First-principles data

compound & symmetry & method & largest lasting moment of a d shell in the paramagnet [μB] & largest instantaneous moment of a d shell [μB] \\
\hline
Co$_{5}$B$_{2}$Si & Fmmm & PBEsol+DMFT & 0.393 & 1.461 \\